First-principles data

Formula; Symmetry; Case; Functional; Remark; Result; observed
H4MgZr; R-3m, no. 166; -; phonons alone in r2SCAN, at 300 K; -; "r2SCAN electron mean free path at 300 K, including any spin-orbit correction 11.0 nm; phonon-limited electrical resistivity at 300 K (r2SCAN, including any spin-orbit correction) 19.74 μΩ cm"; -
FSbSe2Sr; P4/nmm, no. 129; -; r2SCAN+rVV10; -; density of states at the Fermi level 0.005 per eV per atom; -
MnP3; Pnma, no. 62; -; DFT-r2SCAN; -; "number of electrons in occupied 3d states per Mn atom 5.9; Mn 3d-band center vs. EF (occupied states) -2.36 eV; number of electrons in occupied 3p states per P atom 3.5; P 3p-band center vs. EF (occupied states) -4.56 eV"; -
Ca2InIr2(0 1 1) surface; Immm, no. 71; In termination above CaIr and, on the other side, CaIr termination above CaIr; DFT-r2SCAN; -; "surface energy averaged over both terminations 1.24 J/m²; mean direction-averaged surface stress (tensile positive) 0.4 N/m"; -
Co3Sn7; Im-3m; (211) surface, no spin; DFT-r2SCAN; -; surface energy σ 0.60 J/m²; -
cubic BN; -; pair made of Be substituting for B and Be substituting for B (BeB–BeB); DFT-HSE06; "a level of Be_B–Be_B(0) may be missing; shallow levels aren't counted"; highest thermodynamically stable charge state 0 e; -
RhSiS; P21/c; -; DFT-PBEsol; -; "optical reflectivity at a wavelength of 589 nm 42.81 %; RI at 589 nm 4.175; k at 589 nm 1.556; RI at 193 nm 1.857; k at 193 nm 2.142"; -
Au3La2Zn5; Ibam, no. 72; -; DFT-r2SCAN; -; "L* 82; CIELAB a* 0.00; CIE 1976 b* coordinate 6; chroma (C*ab) 6"; -
CaF9K3Ni2; P-3m1, no. 164; -; r2SCAN+U shifted to the HSE06 gap; -; "refractive index n (λ → ∞) 1.47; clamped-ion dielectric permittivity ε(∞) 2.17; RI at 589 nm 1.48; long-wavelength Δn 0.001; Δn(589 nm) 0.001; Abbe no. 82"; -
tetragonal antiperovskite ClHLi2O; -; -; DFT (LDA); -; "elastic modulus C13 28.76 GPa; elastic modulus C33 36.10 GPa; elastic modulus C44 24.12 GPa; Voigt-Reuss-Hill Poisson ratio ν_VRH 0.290"; -
Pt8SeS7; P1; -; DFT-HSE06; -; longest S–X distance (X = first-shell neighbor) 2.369 Å; -
CoRu4; -; film with its surfaces parallel to the (0001) planes, about 11 Å thick ({111} on the underlying cubic axes), with Fe for the outermost Ru; DFT (LDA); doubtful; "DOS within ~0.2 eV of EF 1.502 states/eV per atom; spin polarisation of the electronic states near the Fermi level 20.84 %; largest single-site spin moment (m_max) 1.837 Bohr magnetons"; -
PbTiO3; P21/c; -; r2SCAN shifted to the HSE06 gap; -; "refractive index n (λ → ∞) 2.28; clamped-ion dielectric permittivity ε(∞) 5.21; RI at 589 nm 2.40; long-wavelength Δn 0.063; Δn(589 nm) 0.081; Abbe no. 14"; "PbTiO3 (P4mm): electronic permittivity = 7 (300 K); PbTiO3 (tetragonal, P4mm): refractive index = 2.75 (at 589 nm)"
Cl6RbTa; R-3m, no. 166; -; r2SCAN+rVV10; -; "E above hull 18 meV/atom; cohesive energy (E_coh) 4.01 eV/atom; mass density 3.58 g/cm³; formation energy with SOC -1.874 eV/atom"; Cl6RbTa (phase not stated): formation enthalpy = -1363.9 kJ/mol (single crystal, 298 K)
ScVTe2O8; P21/c; Te on Sc's site; r2SCAN+rVV10 with HSE06 band edges; -; "zero-phonon line for electron capture in charge state +3 2.12 eV; relaxation energy E_rel (electron capture, initial charge +3) 1.11 eV; mean energy of the phonons coupled to electron capture by a center of charge +3 60 meV; Huang–Rhys factor (lower bound) for electron capture in the +3 charge state 18.5; classical energy barrier to non-radiative electron capture by the defect in charge state +3 0.23 eV; free-to-bound emission peak (radiative electron capture, initial q = +3) 1.01 eV"; -
CoCr2Ir5; Amm2, no. 38; -; DFT-r2SCAN; -; "principal component of the electric field gradient at the cobalt site 1.16 ×10²¹ V/m²; Co quadrupolar coupling magnitude 11.8 MHz; highest-frequency Co NQR line 2.50 MHz"; -